First-principles data

Task: estimate the r²SCAN result for Ir2MgW in P4/mmm.
Answer: real part of the relative permittivity at 633 nm -1.9 and imaginary part of the dielectric constant at a wavelength of 633 nm 30

Q: What does HSE06 give for BO3Sr in P1 (using the BaBO3 cell parameters)?
A: The calculated band gap is 5.23 eV.

Task: estimate the r²SCAN+rVV10 result for SrCa2BiP in P4/mmm.
Answer: calculated lowest direct bandgap 0.37 eV and calculated band gap with SOC 0.00 eV

Q: What does r²SCAN+DMFT at 600 K with a fixed double counting give for MnNTi3 in Pm-3m (double counting: fixed, bands: r2scan, kelvin: 600)?
A: The magnetic-ion share of the DMFT DOS at the gap edge where that share is smaller (0 if gapless or if a wide band sets the gap) is 0.00 %.

Task: estimate the r²SCAN result for spinel HgIn2S4.
Answer: modulus of rigidity 23 GPa and tensile modulus 62 GPa

Task: estimate the r²SCAN + spin-orbit coupling result for p-type carriers in cubic Ba2BiO6Ta in Fm-3m.
Answer: (S²σ/τ)_max at T = 600 K subject to abs(S) ≥ 100 μV/K 28 ×10¹⁰ W/(m K² s)

Task: estimate the r²SCAN+U shifted to the HSE06 gap result for F4K2Ni in I4/mmm.
Answer: direct absorption onset at α = 1 μm⁻¹ 6.48 eV, calculated blueshift of the absorption onset from the bandgap 0.14 eV, direct absorption onset at α = 10 μm⁻¹ 6.56 eV, direct absorption coefficient at 589 nm 0.00 per μm and η_max of an ideal 0.5 μm thick solar cell (direct transitions only) 0.0 %

Q: What does GW (G0W0 from r²SCAN) give for 2H-BaNiO3 in P63/mmc?
A: The calculated band gap is 2.89 eV.

Task: estimate the r²SCAN result for LaGa2Sn in P4/mmm.
Answer: lightness (L*) 89, a* value -1, CIELAB b* 5 and colour coordinate C* (CIELAB) 5

Task: estimate the r²SCAN result for B-type O3Pm2.
Answer: modulus of rigidity 57.0 GPa, tensile modulus 150 GPa, Poisson ratio (ν) 0.32, mass density 7.31 g/cm3, bulk modulus B 133 GPa and universal elastic anisotropy index 1.1
As measured, O3Pm2 (C2/m) has a density of 7.48 g/cm³ (B-form (monoclinic)).

Q: What does r²SCAN give for Al6Cu2Pt in Immm?
A: The C44 is 63.6 GPa, the C55 is 47.7 GPa and the C66 is 61.9 GPa.

Task: estimate the HSE06 result for VW3 in Fm-3m.
Answer: calculated band gap 0.00 eV

Q: What does r²SCAN give for InO6SbSi in P312 (temperature: 300)?
A: The lattice contribution to the thermal conductivity at 300 K, maximized over direction (Boltzmann equation, r2SCAN functional) is 17.06 W/m·K, the r2SCAN-BTE orientationally averaged lattice thermal conductivity at 300 K in the isotopically pure limit is 16.71 W/m·K, the four-phonon contribution to the total scattering rate of heat-carrying phonons at 300 K (BTE, r2SCAN) is 3.0 %, the phonon mean free path at which the normalized cumulative κL reaches 0.5 (BTE with r2SCAN, T = 300 K) is 68.0 nm, the a-axis lattice thermal conductivity at 300 K (r2SCAN, phonon BTE) is 17.06 W/m·K and the lattice thermal conductivity along the b axis at 300 K (BTE, r2SCAN) is 17.06 W/m·K.

Q: What does N12 give for AgCdH6Ir in F-43m (using the NaCdIrH6 cell parameters)?
A: The lowest optical phonon frequency at Γ (imaginary shown as negative) is -308.0 cm^-1.

Task: estimate the r²SCAN result for ordered Hf0.5Zr1.5Cu in P4mm.
Answer: lightness (L*) 79, a* value 1, CIELAB b* -7 and colour coordinate C* (CIELAB) 7

Q: What does r²SCAN give for YAg2Sn2 in P4/nmm?
A: The absorption cross section per unit volume of a small sphere in water from 400 to 700 nm is 16 μm²/μm³ and the absorption cross section per unit volume of a small sphere in water from 700 to 1350 nm is 4.5 μm²/μm³.

Q: What does r²SCAN give for Co2Ni3 in R-3m?
A: The modulus of rigidity is 104 GPa and the tensile modulus is 269 GPa.
In the lab, Co0.4Ni0.6 (alloy, Fm-3m) shows a Young's modulus of 199.07 GPa (film, electrodeposited).

Task: estimate the HSE06 result for La2NiSb2 in P63/mmc.
Answer: calculated band gap 0.00 eV

Q: What does r²SCAN give for ScSe on GaN(10-10)?
A: The interfacial energy per unit area (γ_int) is -0.26 J m-2.

Task: estimate the GLLB-SC result for C3Si2Ti in P63mc (+3% [0001] uniaxial strain).
Answer: calculated smallest direct gap 2.247 eV

Q: What does r²SCAN give for the (11-1) surface of YAgW2O8 in C2/m (ending in half a plane of O over half a plane of O and Ag)?
A: The mean tensile surface stress (τ11 + τ22)/2 is 1.5 N/m.

Q: What does vdW-DF2 give for the Au5Zn2 (001) surface in C2/c (7.3 Å thick film) (remark: doubtful)?
A: The electron work function is 4.87 eV.

Task: estimate the r²SCAN+U result for La15Ni8O32 in Cm.
Answer: density of states at the Fermi level 0.083 per eV per atom

Q: What does r²SCAN+rVV10 give for the MgAl2C2 (10-11) [P-3m1]/AlP (110) [F-43m] interface?
A: The work of interfacial separation is 0.87 J m-2, the shortest nearest-neighbour distance across the interface is 2.07 Å and the interface dipole (ID) is -1.48 eV.